Computed values

Compound & Symmetry & System & Theory & Maximum S²σ/τ at 300 K [×10¹⁰ W/(m K² s)] & Maximum S²σ/τ at 600 K [×10¹⁰ W/(m K² s)] & Maximum S²σ/τ at 900 K [×10¹⁰ W/(m K² s)] \\
\hline
Li3PrSb2 & P-3m1 & electrons & hybrid DFT (HSE06) & 9.9 & 31 & 61 \\